According to r2SCAN+rVV10, Ba2BeSb2 in Ibam has an energy above hull of 20 meV/atom, a cohesive energy of 3.74 eV/atom, a density of 5.19 g/cm³ and a formation energy with spin-orbit coupling of -0.960 eV/atom.